trigonal In2Ga3Al3As8 (P3m1), P3m1 order with 30% unlike pairs / HSE12s (remark: doubtful: it includes the strain energy of another functional's geometry) / total energy minus that of the P3m1 configuration in which 20% of pairs are unlike 0.389 meV per atom
Hf2ZrSiC4 (P3m1), P3m1 order with 40% unlike pairs / r²SCAN / total energy minus that of the P3m1 configuration in which 20% of pairs are unlike 2.167 meV per atom